Simulation summary

rhombohedral CaMg₃(CO₃)₄ in R32, substitutional aluminum impurity at the magnesium site, in the growth regime where the defect forms most readily
functional: r2SCAN with HSE06 band edges
formation energy E_f of the defect with charge +1 for a Fermi level at the top of the valence band: -2.60 eV
formation energy E_f of the defect with charge 0 for a Fermi level at the top of the valence band: 2.98 eV
formation energy E_f of the defect with charge -1 for a Fermi level at the top of the valence band: 8.94 eV
formation energy E_f of the defect with charge -2 for a Fermi level at the top of the valence band: 15.01 eV
formation energy E_f of the defect with charge -3 for a Fermi level at the top of the valence band: 21.28 eV

Pt (100)/monolayer GeSe junction
functional: r2SCAN+rVV10
remark: the sheet didn't stay whole
work of adhesion W_adh for rigid separation: 2.691 J/m2
WF of the contact: 5.830 eV
vacuum level with the sheet relative to that without it: -1.581 eV

orthorhombic SrIr₂Ga₂ in Fddd
functional: r2SCAN
elastic tensor component C11: 107 GPa
elastic tensor component C12: 68.9 GPa
elastic tensor component C13: 77.6 GPa
elastic tensor component C22: 187 GPa
elastic tensor component C23: 92.5 GPa
elastic tensor component C33: 165 GPa

K2Sr6Cd7Ge39 in R3
functional: HSE06
calculated bandgap energy: 0.51 eV

TaAlB4 in P6/mmm
functional: r2SCAN
average net Bader charge per Ta atom: 1.41 e
average net Bader charge per Al atom: 2.35 e
average net Bader charge per B atom: -0.94 e

hexagonal Ca₃PdIn₃Ge₂ in P-62m
functional: r2SCAN
principal EFG component V_zz at the Ge site: -14.2 ×10²¹ V/m²
asymmetry parameter η of the Ge EFG tensor: 0.00
abs(C_Q) for Ge: 67.4 MHz
Ge NQR frequency ν_NQR (highest line): 11.2 MHz

orthorhombic CsSmSiS₄ in P2₁2₁2₁, sulfur vacancy, 4a position with (x, y, z) = (0.11, 0.25, 0.85)
functional: HSE06
remark: 4f levels left out
trap level E_t − E_v (+2/+1): 1.44 eV
trap depth E_c − E_t (+2/+1): 2.38 eV
trap level E_t − E_v (+1/0): 1.50 eV
donor ionization energy (+1/0): 2.32 eV

Tl2SnF6 in Fm-3m
functional: PET-MAD-S 1.6 (machine-learned potential)
V/N: 18.2 A^3/atom